Simulation summary

GaZn$_{3}$Ag$_{2}$ (P-1) was studied in r²SCAN, where its Ga 4p PDOS per atom integrated over occupied states equals 3.2 and its barycentre of the filled part of the Ga 4p band referenced to the Fermi energy equals -3.85 eV.
Within r²SCAN, AlMo$_{6}$V$_{2}$ (C2/m) is found to have a V 3d PDOS per atom integrated over occupied states of 3.8, a barycentre of the filled part of the V 3d band referenced to the Fermi energy of -1.62 eV, a Mo 4d PDOS per atom integrated over occupied states of 5.3, a barycentre of the filled part of the Mo 4d band referenced to the Fermi energy of -2.53 eV, an Al 3p PDOS per atom integrated over occupied states of 2.3 and a barycentre of the filled part of the Al 3p band referenced to the Fermi energy of -3.05 eV.
Within r2SCAN+rVV10, C$_{12}$H$_{12}$GdNaO$_{12}$ (C222$_{1}$) is found to have a C 2p PDOS per atom integrated over occupied states of 2.4, a barycentre of the filled part of the C 2p band referenced to the valence band edge E$_{v}$ of -4.93 eV, an O 2p PDOS per atom integrated over occupied states of 4.8 and a barycentre of the filled part of the O 2p band referenced to the valence band edge E$_{v}$ of -3.42 eV.
InPt$_{9}$Mn$_{2}$ (P4/mmm) was studied in r²SCAN, where its In 5p PDOS per atom integrated over occupied states equals 2.1 and its barycentre of the filled part of the In 5p band referenced to the Fermi energy equals -4.79 eV.